When AuTaBr6 (R-3, rhombohedral) is calculated with r²SCAN, the volume of the conventional unit cell (hexagonal axes) is 694.7 Å³ and the number of atoms in the cell is 24.
When Zr4AgIn (P2/m, monoclinic) is calculated with HSE06, the volume of the conventional unit cell (Z = 1) is 131.8 Å³.
We ran HSE06 on Mg2B (P-3m1, trigonal) and found that its volume of the conventional unit cell (6 atoms) is 94.93 Å³.
When ScInSe3 (P21/m, monoclinic) is calculated with r²SCAN, the volume of the conventional unit cell (10 atoms) is 280.0 Å³.
When Sr8Mn15AgSb16 (Cm, monoclinic) is calculated with r2SCAN+rVV10, the volume of the conventional unit cell is 2219 Å³ and the number of formula units Z is 2.
We ran PBE on KZnAl3Ge (Cmcm) and found that its volume of the conventional unit cell is 570.5 Å³ and its number of atoms in the cell is 24.
When Cu2C (Fm-3m, cubic) is calculated with PBEsol+SOC, the volume of the conventional unit cell is 118.4 Å³, the number of atoms in the cell is 12 and the volume per atom is 9.867 Å³.
We ran r²SCAN on Zn3RuO5 (Pmma, orthorhombic) and found that its volume of the conventional unit cell (Z = 2) is 202.1 Å³.
We ran LDA on Ga2Ir (P4/mmm, tetragonal) and found that its volume of the conventional unit cell is 50.81 Å³ and its number of formula units Z is 1.
We ran r²SCAN on PdCuGa2 (P4/mmm) and found that its volume of the conventional unit cell (4 atoms) is 55.87 Å³.
When GaAl2As3 (P3m1, trigonal) is calculated with r²SCAN, the volume of the conventional unit cell (12 atoms) is 273.9 Å³.
When LaMgSiAs (P-3m1, trigonal) is calculated with PBEsol, the volume of the conventional unit cell (Z = 2) is 180.6 Å³.
When H4Hg2N2BrCl (Pmm2, orthorhombic) is calculated with r2SCAN+D3(BJ), the volume of the conventional unit cell is 157.7 Å³ and the number of formula units Z is 1.
We ran PET-OMat-S (machine-learned potential) on SnW3O8 (R-3, rhombohedral) and found that its volume of the conventional unit cell (hexagonal axes, Z = 3) is 442.4 Å³.
We ran r2SCAN+D3(BJ)+SOC on PdCuIn2 (P-3m1, trigonal) and found that its volume of the conventional unit cell (Z = 1) is 76.49 Å³ and its volume per atom is 19.12 Å³.
We ran r²SCAN on Cs2Mg4Se3S (Amm2, orthorhombic) and found that its volume of the conventional unit cell (20 atoms) is 608.5 Å³.
We ran PBE on GaAl2As2P (Cm, monoclinic) and found that its volume of the conventional unit cell (Z = 2) is 271.5 Å³.
We ran r2SCAN+rVV10 on CuAlCr2Te4 (I-4) and found that its volume of the conventional unit cell is 455.8 Å³, its number of atoms in the cell is 16 and its volume per atom is 28.49 Å³.
We ran r²SCAN on CrAg3 (Pm-3m, cubic) and found that its volume of the conventional unit cell (4 atoms) is 68.83 Å³.
We ran PBEsol on CdGe2ZnO4 (Cmmm) and found that its volume of the conventional unit cell is 192.2 Å³ and its number of formula units Z is 2.
We ran SCAN+rVV10 on La4Se3SAt4 (Cm, monoclinic) and found that its volume of the conventional unit cell is 915.5 Å³, its number of formula units Z is 2 and its volume per atom is 38.14 Å³.
We ran r2SCAN+rVV10 on Nb2MoO7 (P1, triclinic) and found that its volume of the conventional unit cell is 233.8 Å³ and its number of formula units Z is 2.
When MoMnAs (P-43m, cubic) is calculated with SG4, the volume of the conventional unit cell (12 atoms) is 180.9 Å³.
We ran r2SCAN+rVV10 on Rb2Np2S5 (Cmce, orthorhombic) and found that its volume of the conventional unit cell (36 atoms) is 925.9 Å³.